Simulation summary

Compound	Symmetry	System	Method	Remark	Result
La3YSe6 (lanthanum yttrium selenide)	#14	Vac_{Se}, Wyck. 4e, frac. coords 0.26 0.68 0.08, defect's lowest-energy growth limit	r²SCAN+rVV10 with HSE06 band edges	-	defect formation energy at mid-gap 1.31 eV
F-43m SiGe(110)/P-4m2 AlInP2(100) [zincblende (110)] heterojunction, lattice match 3	-	-	hybrid DFT (HSE06)	this method missed its lab check	VBO (film − the substrate) 0.93 eV; CBO (film − the substrate) -0.23 eV
Ta-Cr-Fe compound Ta5CrFe4	#123	-	DFT (r2SCAN)	-	average Ta Bader charge 0.73 e; average Cr Bader charge -0.30 e; average Fe Bader charge -0.84 e
KAu4Sn6	Fddd	-	DFT (r2SCAN)	-	mean Bader atomic volume of potassium 19.9 Å^3; mean Bader atomic volume of gold 26.2 Å^3; mean Bader atomic volume of tin 24.4 Å^3
PrNiGe3 (praseodymium nickel germanide)	#65	-	DFT (r2SCAN)	-	ρλ product along the least favorable axis 54.7 ×10⁻¹⁶ Ω m²
Sc2PbZrO6 (scandium lead zirconium oxide)	#146	Vac_{Sc}^{×} (site 2 of 2), 70-atom supercell	hybrid DFT (HSE06)	-	average displacement of first-nearest-neighbor atoms away from the defect site 0.253 Å; maximum atomic displacement in the host lattice 0.516 Å
YAl0.5In0.5O3/Sr0.5Pb0.5TiO3 on SrTiO3(001)	-	-	a dielectric-dependent hybrid + spin-orbit coupling	-	VBO (first layer − the second layer) -1.421 eV; theoretical band gap of the first layer 6.376 eV; theoretical band gap of the second layer 2.535 eV
HgAs2O6	#162	-	r²SCANh	-	theoretical smallest direct band-gap energy Eg,dir 3.29 eV; theoretical energy gap including spin-orbit interaction 2.39 eV; density ρ 7.25 g/cc; energy above the convex hull of competing phases -54 meV atom⁻¹
Ca3MoO6 (calcium molybdenum oxide)	#12	-	MACE-MPA-0 (machine-learned potential)	without LO-TO splitting	highest optical phonon frequency at Γ 740 cm⁻¹
Ti5N7 (titanium nitride)	#123	-	DFT (r2SCAN)	-	incompressibility 221 GPa
MnSnSb	Fmmm	-	DFT (r2SCAN)	-	interband imaginary permittivity ε″ at 3 eV 19; interband imaginary permittivity ε″ at 5 eV 7.4
PdInF6	P-1	-	DFT (r2SCAN)	-	elastic constant C24 -17.0 GPa; elastic constant C25 2.0 GPa; elastic constant C26 0.0 GPa; elastic constant C34 -4.8 GPa; elastic constant C35 3.0 GPa; elastic constant C36 -2.0 GPa
Ca-Pt-Zn compound Ca3PtZn2	#62	-	DFT (r2SCAN)	-	volume per atom 25.9 Å^3/atom
Ba-Pd-In compound Ba6PdIn	#12	-	r²SCAN+rVV10	-	spontaneous magnetization 0.036 T; spin polarization at the Fermi level -18 %
Al4Ga2P5As	#156	-	PBEsol+SOC	-	hole effective mass mh* harmonically averaged over directions 0.344 m_e
K3Ca2HfO6	C2/m	-	DFT (r2SCAN)	-	modulus of the O atomic spin moment with SO coupling 0.16 μ_B; net μ_spin (SOC) 0.99 μB per formula unit
monoclinic palladium diselenide	-	(100) slab, Se termination above Pd	DFT (r2SCAN)	-	change in distance of the outermost Se atoms from the slab midplane on relaxation -0.13 Å
Bi2AgO3F	#11	-	DFT (PBEsol)	-	incompressibility 55 GPa
Na5Ge2Se5	P-1	(100) surface	r²SCAN+rVV10	-	specific surface energy 0.41 J m-2
Cd3ZnTe4	I-42m	Li on Cd's site, site 2a at 0 0 0	r²SCAN+rVV10 with HSE06 band edges	-	E(0/−1) - E_VBM 0.06 eV; E_CBM - E(0/−1) 1.65 eV
Y5ScN6 (yttrium scandium nitride)	#12	-	DFT (r2SCAN)	without LO-TO splitting	highest optical phonon frequency at Γ 586 cm⁻¹
LaCu2GaP (lanthanum copper gallium phosphide)	#107	-	DFT (r2SCAN)	-	electric field gradient Vzz at P 3.52 ×10²¹ V/m²; P-site field-gradient asymmetry parameter 0.00
film of P21/c molybdenum dioxide (10-1) on Cc Cu2SiS3(010)	-	-	r²SCAN+rVV10	-	shortest distance across the interface 1.62 Å; interface dipole potential 0.84 eV
In-Ta-Ni compound InTaNi2	#123	-	hybrid DFT (HSE06)	-	ΔEf -0.20 eV atom⁻¹